First-principles data

| Compound | Symmetry | Method | Remark | Magnetic moment [μB per atom] |
|---|---|---|---|---|
| KEu2Cd2Sb3 | Pnma | r2SCAN+rVV10 | - | 1.75 |
| Ti4MnIr5 | P4/mmm | r²SCAN | - | 0.50 |
| Y3InO6 | R-3 | r²SCAN | - | 0.00 |
| Fe7Pt6 | R-3m | BEEF-vdW | - | 1.61 |
| FrNp3O9 | P-1 | r2SCAN+U | - | 0.00 |
| FeCrV2O8 | C2/m | r2SCAN+U | - | 0.00 |
| Sc4Co3Ag | P4/mmm | r²SCAN | - | 0.00 |
| Sr4GeSiB4O14 | P-4 | r²SCAN | - | 0.00 |
| InZr2Te4 | P2/m | GGA-PBEsol | - | 0.00 |
| rocksalt-derived Mg2NbN3 | C2/m | HSE | - | 0.00 |
| Sr2CeMnO6 | P2_1/c | r2SCAN+U | - | 0.00 |
| Ni8Au | I4/mmm | r²SCAN | - | 0.65 |
| LaSc6Zr2 | P-6m2 | r²SCAN | - | 0.37 |
| Au2TaF3 | R-3m | r²SCAN | - | 0.00 |
| Tm2GeI2 | R-3m | r2SCAN+rVV10 | 4f moments left out | 0.00 |
| MnO(OH) | Pnma | r2SCAN+U | - | 0.00 |